Calculated properties

cubic Cr$_{4}$RhIr intermetallic [#216] / DFT-r2SCAN / energy above hull 219 meV/atom / cohesive energy 4.33 eV/atom / states at Fermi level 0.54 per eV per atom / unenhanced Sommerfeld coefficient 7.62 mJ/(mol K²) / density 11.47 g/cm³ / formation energy with spin-orbit coupling 0.086 eV/atom
tetragonal CoNi$_{2}$Zn$_{4}$ intermetallic [#139] / DFT-r2SCAN / energy above hull 93 meV/atom / cohesive energy 2.94 eV/atom / states at Fermi level 0.37 per eV per atom / unenhanced Sommerfeld coefficient 6.16 mJ/(mol K²) / density 8.08 g/cm³
FeSi4 [Fmmm] / PBEsol+DMFT / electronic heat capacity coefficient γ 5.035 mJ/(mol K²)
Sc2TiCu [P4/mmm] / DFT-r2SCAN / energy above hull 98 meV/atom / cohesive energy 4.21 eV/atom / states at Fermi level 1.01 per eV per atom / unenhanced Sommerfeld coefficient 9.48 mJ/(mol K²) / density 4.36 g/cm³
Ba3Ti2O7 [Fmm2] / r2SCAN, harmonic, at constant volume / harmonic heat capacity at 298 K by r2SCAN 247 J/(mol K)
SrLa3Fe4O12 [Pm] / r2SCAN+U / energy above hull 11 meV/atom / states at Fermi level 0.12 per eV per atom / unenhanced Sommerfeld coefficient 5.8 mJ/(mol K²) / density 6.36 g/cm³
tetragonal CaSc$_{4}$Ni$_{5}$ intermetallic [#123] / DFT-r2SCAN / energy above hull 58 meV/atom / cohesive energy 4.51 eV/atom / states at Fermi level 0.58 per eV per atom / unenhanced Sommerfeld coefficient 13.8 mJ/(mol K²) / density 5.22 g/cm³
hcp scandium (Sc) / DFT-r2SCAN / heat capacity at constant pressure at 300 K 24.5 J/(mol K) / specific heat at 300 K 0.545 J/(g K) / electrons part of heat capacity 0.7 J/(mol K) [measured: heat capacity 25.6 J/(mol K) (hcp)]